crystal	space group	theory	density of states at the Fermi energy [per eV per atom]
Ta14VW	Cmmm	DFT (r2SCAN)	1.05